- trigonal SrAg2S2 (strontium silver sulfide) (space group P-3m1), holes: r2SCAN + spin-orbit coupling thermopower at room temperature for a doping level of 1e+18 cm⁻³ 602 μV/K, thermopower at room temperature for a doping level of 1e+19 cm⁻³ 406 μV/K, thermopower at room temperature for a doping level of 1e+20 cm⁻³ 226 μV/K, thermopower at room temperature for a doping level of 1e+21 cm⁻³ 92 μV/K
- orthorhombic LaY7O12 (lanthanum yttrium oxide) (space group I212121), holes: r2SCAN + spin-orbit coupling thermopower at room temperature for a doping level of 1e+18 cm⁻³ 674 μV/K, thermopower at room temperature for a doping level of 1e+19 cm⁻³ 476 μV/K, thermopower at room temperature for a doping level of 1e+20 cm⁻³ 278 μV/K, thermopower at room temperature for a doping level of 1e+21 cm⁻³ 82 μV/K
- monoclinic PdSeO3 (palladium selenite) (space group P21/m), n-type carriers: HSE06 + spin-orbit coupling thermopower at room temperature for a doping level of 1e+18 cm⁻³ -571 μV/K, thermopower at room temperature for a doping level of 1e+19 cm⁻³ -374 μV/K, thermopower at room temperature for a doping level of 1e+20 cm⁻³ -191 μV/K, thermopower at room temperature for a doping level of 1e+21 cm⁻³ -88 μV/K
- Ga2SbS4 (space group P4/nnc), electrons: HSE06 + spin-orbit coupling thermopower at room temperature for a doping level of 1e+18 cm⁻³ -654 μV/K, thermopower at room temperature for a doping level of 1e+19 cm⁻³ -455 μV/K, thermopower at room temperature for a doping level of 1e+20 cm⁻³ -259 μV/K, thermopower at room temperature for a doping level of 1e+21 cm⁻³ -70 μV/K
- hexagonal Ba3As2P (space group P-62m), holes: r2SCAN + spin-orbit coupling (remark: The undoped crystal's own electrons and holes change the coefficient by 10 μV/K or more up to 10¹⁸ per cm³ at 600 K and up to 10²⁰ at 900 K, and the second set's often at heavier doping and lower temperature too. Those values, of which some even have their sign reversed, hang on the gap, and on giving electrons and holes the same relaxation time. r2SCAN usually makes a gap too narrow. HSE06 gives these bands a gap of 0.91 eV) thermopower at room temperature for a doping level of 1e+18 cm⁻³ 500 μV/K, thermopower at room temperature for a doping level of 1e+19 cm⁻³ 307 μV/K, thermopower at room temperature for a doping level of 1e+20 cm⁻³ 152 μV/K, thermopower at room temperature for a doping level of 1e+21 cm⁻³ 98 μV/K
- monoclinic LiSrSbS3 (space group P21/c), holes: r2SCAN + spin-orbit coupling thermopower at room temperature for a doping level of 1e+18 cm⁻³ 555 μV/K, thermopower at room temperature for a doping level of 1e+19 cm⁻³ 359 μV/K, thermopower at room temperature for a doping level of 1e+20 cm⁻³ 177 μV/K, thermopower at room temperature for a doping level of 1e+21 cm⁻³ 65 μV/K
- tetragonal BaPdF4 (barium palladium fluoride) (space group I4/mcm), n-type carriers: r2SCAN + spin-orbit coupling thermopower at room temperature for a doping level of 1e+18 cm⁻³ -645 μV/K, thermopower at room temperature for a doping level of 1e+19 cm⁻³ -447 μV/K, thermopower at room temperature for a doping level of 1e+20 cm⁻³ -254 μV/K, thermopower at room temperature for a doping level of 1e+21 cm⁻³ -98 μV/K
- rock-salt HfC (space group Fm-3m), holes: r2SCAN + spin-orbit coupling (remark: The undoped crystal's own electrons and holes change the coefficient by 10 μV/K or more up to 10²¹ per cm³ at 300 K, up to 10²¹ at 600 K and up to 10²¹ at 900 K, and the second set's often at heavier doping and lower temperature too. Those values, of which some even have their sign reversed, hang on the overlap, and on giving electrons and holes the same relaxation time. r2SCAN can close a real gap. HSE06 gives these bands no gap) thermopower at room temperature for a doping level of 1e+18 cm⁻³ -11 μV/K, thermopower at room temperature for a doping level of 1e+19 cm⁻³ -11 μV/K, thermopower at room temperature for a doping level of 1e+20 cm⁻³ -11 μV/K, thermopower at room temperature for a doping level of 1e+21 cm⁻³ -6 μV/K
- tetragonal LaBiO2Te (space group I4mm), n-type carriers: HSE06 + spin-orbit coupling thermopower at room temperature for a doping level of 1e+18 cm⁻³ -336 μV/K, thermopower at room temperature for a doping level of 1e+19 cm⁻³ -154 μV/K, thermopower at room temperature for a doping level of 1e+20 cm⁻³ -72 μV/K, thermopower at room temperature for a doping level of 1e+21 cm⁻³ -34 μV/K
- orthorhombic Ag2GeO3 (silver metagermanate) (space group P212121), n-type carriers: r2SCAN + spin-orbit coupling (remark: The undoped crystal's own electrons and holes change the coefficient by 10 μV/K or more up to 10¹⁸ per cm³ at 600 K and up to 10¹⁹ at 900 K, and the second set's often at heavier doping and lower temperature too. Those values hang on the gap, and on giving electrons and holes the same relaxation time. r2SCAN usually makes a gap too narrow. HSE06 gives these bands a gap of 1.29 eV) thermopower at room temperature for a doping level of 1e+18 cm⁻³ -420 μV/K, thermopower at room temperature for a doping level of 1e+19 cm⁻³ -226 μV/K, thermopower at room temperature for a doping level of 1e+20 cm⁻³ -69 μV/K
- rhombohedral CdGaPS (space group R3m), holes: HSE06 + spin-orbit coupling thermopower at room temperature for a doping level of 1e+18 cm⁻³ 477 μV/K, thermopower at room temperature for a doping level of 1e+19 cm⁻³ 290 μV/K, thermopower at room temperature for a doping level of 1e+20 cm⁻³ 136 μV/K, thermopower at room temperature for a doping level of 1e+21 cm⁻³ 37 μV/K
- rhombohedral CdZn4Se5 (cadmium zinc selenide) (space group R3m), n-type carriers: HSE06 + spin-orbit coupling thermopower at room temperature for a doping level of 1e+18 cm⁻³ -236 μV/K, thermopower at room temperature for a doping level of 1e+19 cm⁻³ -83 μV/K, thermopower at room temperature for a doping level of 1e+20 cm⁻³ -23 μV/K
- K3PdH5 (space group P4/mbm), holes: r2SCAN + spin-orbit coupling thermopower at room temperature for a doping level of 1e+18 cm⁻³ 564 μV/K, thermopower at room temperature for a doping level of 1e+19 cm⁻³ 367 μV/K, thermopower at room temperature for a doping level of 1e+20 cm⁻³ 183 μV/K, thermopower at room temperature for a doping level of 1e+21 cm⁻³ 60 μV/K
- K4Ru(NO2)6 (space group R-3), electrons: r2SCAN + spin-orbit coupling (remark: The electrons are so heavy that they may hop rather than move in bands, which the calculation assumes) thermopower at room temperature for a doping level of 1e+18 cm⁻³ -763 μV/K, thermopower at room temperature for a doping level of 1e+19 cm⁻³ -564 μV/K, thermopower at room temperature for a doping level of 1e+20 cm⁻³ -366 μV/K, thermopower at room temperature for a doping level of 1e+21 cm⁻³ -174 μV/K
- trigonal La3Ga3Al2SnO14 (space group P321), holes: r2SCAN + spin-orbit coupling thermopower at room temperature for a doping level of 1e+18 cm⁻³ 726 μV/K, thermopower at room temperature for a doping level of 1e+19 cm⁻³ 528 μV/K, thermopower at room temperature for a doping level of 1e+20 cm⁻³ 331 μV/K, thermopower at room temperature for a doping level of 1e+21 cm⁻³ 148 μV/K
- CsSb2S4 (space group P-1), electrons: r2SCAN + spin-orbit coupling thermopower at room temperature for a doping level of 1e+18 cm⁻³ -486 μV/K, thermopower at room temperature for a doping level of 1e+19 cm⁻³ -290 μV/K, thermopower at room temperature for a doping level of 1e+20 cm⁻³ -115 μV/K